We ran r2SCAN meta-GGA on orthorhombic Y3Tl5 [Cmcm] and found that its permittivity at 633 nm (ε1) is -5.5 and its permittivity at 633 nm (ε2) is 22. When monoclinic Cu2ScAlO4 [C2/m] is calculated with r2SCAN meta-GGA, the formation energy is -2.38 eV per atom. When Hf2VW [Fm-3m] (on the lattice of Nb2VW) is calculated with r2SCAN meta-GGA, the mean distance to the nearest neighbour is 2.768 Å and the mean distance from the Hf site to its 8 nearest neighbours is 2.768 Å. When monoclinic K2Cd2OSe2 [C2/m] is calculated with SevenNet-0 (machine-learned potential), the volume is 26.8 Å³ per atom. We ran r2SCAN meta-GGA on monoclinic Sc2HfP3 [C2/m] and found that its mean interband ε2 from 800 to 2500 nm is 6.1. When Mn3O2F4 [P42/mnm] is calculated with r2SCAN+U (remark: without LO-TO splitting), the highest zone-center phonon is 678 cm⁻¹. We ran r2SCAN+U on monoclinic Li2NiCo(PO4)2 [P21/m] and found that its electron density of states mass is 20 m_e, its effective density of conduction states at 300 K is 2.2e+21 per cm³, its distance to the next conduction band of its spin is 0.00 eV, its hole mass is 4.9 m_e, its hole density of states mass is 5.7 m_e and its effective density of valence states at 300 K is 3.5e+20 per cm³. We ran r2SCAN meta-GGA on tetragonal Sc3MgPd4 [I4/mmm] and found that its permittivity at 633 nm (ε1) is -4.7 and its permittivity at 633 nm (ε2) is 4.4.